[HSE03] K6Hg3O [C2/m]: unit cell volume (Z = 2) = 788.6 Å³, volume per atom = 39.43 Å³
[r2SCAN+rVV10] Sr2Cd2SbAsF2 [P4mm]: volume of the unit cell (Z = 1) = 176.1 Å³, volume per atom = 22.01 Å³
[PBEsol] HfZrTiGeO8 [I-4]: unit cell volume = 250.0 Å³, number of atoms in the cell = 24, volume per atom = 10.42 Å³
[r2SCAN+U] Fe4Mo3O13 [P1]: unit cell volume = 503.0 Å³, number of formula units Z = 1, volume per atom = 25.15 Å³
[MACE-MPA-0 (machine-learned potential)] monoclinic BaBiO3 [C2/m]: cell volume = 343.8 Å³, number of formula units Z = 4
[r2SCAN+rVV10] RbNiPaSe3 [Cmcm]: conventional cell volume = 626.6 Å³, number of formula units Z = 4
[PET-MAD-S 1.6 (machine-learned potential)] zinc-blende CdS [F-43m]: cell volume V (8 atoms) = 203.0 Å³
[r²SCAN] ZrNbGa4 [P6/mmm]: unit cell volume = 100.1 Å³, number of atoms in the cell = 6
[r²SCAN] Lu2RuO6 [P321]: volume of the unit cell = 343.2 Å³, number of atoms in the cell = 27, volume per atom = 12.71 Å³
[r²SCAN] KAgTe [P-6m2]: cell volume = 97.37 Å³, number of atoms in the cell = 3, volume per atom = 32.46 Å³
[r2SCAN+rVV10] La6SbBr8 [R-3]: conventional cell volume (hexagonal axes, Z = 3) = 1467 Å³
[PBE+D3(BJ)] NbW3S4Se4 [P3m1]: cell volume = 225.8 Å³, number of atoms in the cell = 12
[LDA] Sc2RhZn [P4/mmm]: unit cell volume (Z = 1) = 66.21 Å³, volume per atom = 16.55 Å³
[r²SCAN] Cd5MgS4Se2 [Pmm2]: unit cell volume (12 atoms) = 312.4 Å³
[r²SCAN] cubic ReO3 [Pm-3m]: conventional cell volume = 52.56 Å³, number of formula units Z = 1, volume per atom = 13.14 Å³
[r2SCAN+rVV10] Sr3(BO3)2 [R-3c]: unit-cell volume (hexagonal axes) = 874.5 Å³, number of formula units Z = 6